Computed values

With r2SCAN, we obtain for LiBaAlAs<sub>2</sub> [C2/m, No. 12] a hole mass (along b) of 0.25 m_e, a hole mass (at 16° from the normal to the ab plane) of 0.89 m_e and a hole mass (at 16° from a) of 2.3 m_e.
Calculations on the cubic ZrO<sub>2</sub> (111)/In<sub>4</sub>Sn<sub>3</sub>O<sub>12</sub> (01-1) interface with r2SCAN+rVV10 yield a work of separation of 2.32 J/m², a shortest distance across of 2.05 Å and an interface dipole of 0.0201 eV.
With r2SCAN+rVV10, we obtain for Cs<sub>3</sub>Pb<sub>4</sub>Cl<sub>12</sub> [Im-3, No. 204] a states at Fermi level with spin-orbit coupling of 0.17 per eV per atom.
Calculations on LaLuP<sub>2</sub> [P4/mmm, No. 123] with LDA yield an energy of formation of -1.49 eV/atom.
Calculations on CrRh<sub>4</sub>Pt<sub>4</sub> [I4/mmm, No. 139] with r2SCAN (remark: metallic, and in good metals electrons carry most of the heat) yield a bulk over shear modulus of 1.97, a longitudinal sound speed of 5.11 km/s, a transverse sound speed of 2.81 km/s, a mean sound speed of 3.13 km/s, a Debye temperature of 384 K and a minimum lattice thermal conductivity of 1.0 W/(m K).
Calculations on Sc<sub>2</sub>AuZn<sub>2</sub> [I4mm, No. 107] with r2SCAN yield a mean Bader basin volume (Sc) of 11.7 Å³, a mean Bader basin volume (Au) of 24.6 Å³ and a mean Bader basin volume (Zn) of 20.6 Å³.
With r2SCAN, we obtain for Ga<sub>3</sub>Al<sub>7</sub> [C2/m, No. 12] an elastic constant (C44) of 28.1 GPa, an elastic constant (C55) of 19.9 GPa, an elastic constant (C66) of 26.1 GPa, an elastic constant (C15) of 6.2 GPa, an elastic constant (C25) of -0.1 GPa and an elastic constant (C35) of 2.8 GPa.
Calculations on the Re<sub>Mo</sub> defect in 2H-MoSe<sub>2</sub> [P6<sub>3</sub>/mmc, No. 194] with r2SCAN+rVV10 with HSE06 band edges yield a transition level above valence band (+1/0) of 1.04 eV, a transition level below conduction band (+1/0) of 0.35 eV, a transition level above valence band (0/-1) of 1.34 eV and a transition level below conduction band (0/-1) of 0.05 eV.
With r2SCAN, we obtain for Sr<sub>3</sub>Ca<sub>2</sub>Mg [Cmmm, No. 65] a volume of 45.4 Å³/atom.
Calculations on LaMn<sub>3</sub>Sc<sub>4</sub>O<sub>12</sub> [Im-3, No. 204] with r2SCAN+U yield a Neel temperature of 35 K, a mean field temperature of 52 K, a Curie Weiss temperature of -47 K, a magnon bandwidth of 7.1 meV and a fastest magnon speed of 2.3 km/s.
With r2SCAN, we obtain for Li<sub>2</sub>GeO<sub>3</sub> [Cmc2<sub>1</sub>, No. 36] an electrons per atom (filled shells, Ge 4s) of 0.6, a band centre from the valence band top (filled shells, Ge 4s) of -6.55 eV, an electrons per atom (filled shells, Ge 4p) of 1.0, a band centre from the valence band top (filled shells, Ge 4p) of -3.49 eV, an electrons per atom (filled shells, O 2p) of 5.1 and a band centre from the valence band top (filled shells, O 2p) of -1.77 eV.
Calculations on Ca<sub>4</sub>YS<sub>5</sub> [I4/mmm, No. 139] with r2SCAN yield a field gradient Vzz (Y) of -2.63 ×10²¹ V/m² and a field gradient's asymmetry (Y) of 0.00.
With r2SCAN, we obtain for the (103) surface plane of SrCu<sub>2</sub>(BO<sub>3</sub>)<sub>2</sub> [I-42m, No. 121] (outermost layer O, subsurface Cu and, on the other side, outermost layer SrCu2(BO3)2, subsurface O) a mean surface energy of 0.61 J/m², a filled surface states above valence top of 0.49 eV, an empty surface states below conduction bottom of 0.17 eV and a mean tensile surface stress averaged over directions of -0.3 N/m.
With r2SCAN, we obtain for Ni<sub>7</sub>Ge [P-6m2, No. 187] a width of hyperbolic range of 0.00 eV and a mean interband ε2 from 800 to 2500 nm of 55.
Calculations on Hg<sub>2</sub>GeTe<sub>4</sub> [I-42m, No. 121] with r2SCAN yield a volume of 35.2 Å³/atom.
Calculations on the F<sub>O</sub> defect in SrAu<sub>2</sub>O<sub>4</sub> [I4<sub>1</sub>/a, No. 88] with r2SCAN with HSE06 band edges (remark: further charges may be stable) yield an emission width at 300 K (hole capture at charge 0) of 0.48 eV.
With r2SCAN+rVV10 with HSE06 band edges, we obtain for Fm-3m CoSi2(110) on P-4m2 HgCdTe2(112) [zincblende (110)] (remark: this method failed a lab check: a barrier's change between two metals on one substrate) an electron barrier of -0.190 eV and a hole barrier of 0.623 eV.
With LDA, we obtain for IrRh<sub>3</sub>Pt<sub>12</sub> [Imm2, No. 44] (remark: doubtful: it includes the strain energy of another functional's geometry) an energy of formation of 0.36 eV/atom.
With r2SCAN+rVV10, we obtain for Pr<sub>2</sub>CCl<sub>2</sub> [R-3m, No. 166] a barrier to sliding of 1.21 meV/Å² and a barrier to sliding, at the harder gap if there are two of 1.21 meV/Å².
With r2SCAN with HSE06 band edges, we obtain for the Dy<sub>Cd</sub> defect in BeCdSi<sub>2</sub>P<sub>4</sub> [I-4, No. 82] a zero phonon line (hole capture at charge 0) of 1.82 eV, a relaxation energy (hole capture at charge 0) of 0.19 eV, a mean phonon energy (hole capture at charge 0) of 23 meV, a classical barrier to nonradiative capture (hole capture at charge 0) of 3.52 eV, an emission peak if radiative (hole capture at charge 0) of 1.63 eV and an emission width at 300 K (hole capture at charge 0) of 0.24 eV.
With r2SCAN, we obtain for Ca<sub>6</sub>GaSn<sub>2</sub> [P-62m, No. 189] (remark: metallic, and in good metals electrons carry most of the heat) a bulk over shear modulus of 1.38, a longitudinal sound speed of 4.63 km/s, a transverse sound speed of 2.82 km/s, a mean sound speed of 3.11 km/s, a Debye temperature of 294 K and a minimum lattice thermal conductivity of 0.57 W/(m K).
With r2SCAN, we obtain for Sc<sub>4</sub>SnCSb [Cmcm, No. 63] a permittivity at 633 nm (ε1) of 8.9 and a permittivity at 633 nm (ε2) of 16.
Calculations on ZnCO3 [Pnma] with r2SCAN yield a nearest neighbours (C–O) of 1.28 Å and a nearest neighbours (Zn–O) of 2.07 Å.
With r2SCAN+rVV10, we obtain for KNaBeCl<sub>4</sub> [P2<sub>1</sub>/m, No. 11] a quadrupole coupling size (Na) of 1.02 MHz, a highest NQR line (Na) of 0.542 MHz, a field gradient Vzz (Be) of -0.05 ×10²¹ V/m², a field gradient's asymmetry (Be) of 0.19, a quadrupole coupling size (Be) of 0.064 MHz and a highest NQR line (Be) of 0.032 MHz.